[PBEsol+DMFT] Y2HfNbSi2 (P-4m2): Sommerfeld coefficient = 12.264 mJ/(mol K²)
[PBEsol+DMFT] NiVO₄ (P2/c, monoclinic), pressurized to 6 GPa: Sommerfeld coefficient = 31.842 mJ/(mol K²)
[PBEsol+DMFT] Hf2TiN2 (R3m): Sommerfeld coefficient = 6.570 mJ/(mol K²)
[PBEsol+DMFT] BaIr₂Ru (R3m, rhombohedral): Sommerfeld coefficient = 17.152 mJ/(mol K²)